Calculated properties

Y2MgSnO6 (space group R3)
functional: r²SCAN
electron–LO-phonon coupling constant αe: 1.78
binding energy of the electron polaron: 133 meV
electron polaron mass: 0.67 m_e
average ħω_LO: 73 meV

Cd2Sn2AsP3 (space group C2)
functional: r2SCAN+rVV10 and r2SCAN
electron–LO-phonon coupling constant αe: 0.079
binding energy of the electron polaron: 2.8 meV
electron polaron mass: 0.057 m_e
hole Fröhlich parameter αh: 0.171
E_bind of the hole polaron: 6.1 meV
average ħω_LO: 36 meV